First-principles data

LiSiON (space group #45) by r²SCAN → net moment 0.00 μB/formula unit
NaTlPu2Cl8 (space group P2/m) by r2SCAN+U → net magnetic moment 0.00 μB per formula unit
Sc4Se5 (space group #14) by r2SCAN+rVV10 → total magnetic moment per formula unit 0.00 μB
Mg3ScO4 (space group Pm-3m) by r²SCAN → total magnetic moment 0.00 μB per formula unit
alpha-cristobalite germania by r²SCAN → magnetic moment per formula unit 0.00 μB
Y23Ir20 (space group P-3m1) by DFT-LDA → total spin moment 0.00 μB per formula unit
Zn3Si2S7 (space group #136) by r²SCAN → magnetic moment per formula unit 0.00 μB
MnNiPdO6 (space group #149) by r2SCAN+rVV10+SOC (remark: another spin order may be lower) → total magnetic moment 3.00 μB per formula unit
LuBiCl6 (space group #5) by r2SCAN+rVV10 → magnetic moment per formula unit 0.00 μB
Mn6Cr2O9 (space group #148) by r2SCAN+U → total spin moment 0.00 μB per formula unit
Ag3SF (space group #146) by r²SCAN → magnetic moment 0.00 μB/formula unit
GaPaV2O8 (space group #65) by r²SCAN → total magnetic moment 0.00 μB per formula unit